| compound | symmetry | method | result |
|---|---|---|---|
| In4AlAsSb4 | Imm2 | PBEsol | unit cell volume 643.0 Å³; number of formula units Z 2 |
| InGa3P2As2 | Amm2 | PBE+D3(BJ) | cell volume V 368.7 Å³; number of formula units Z 2 |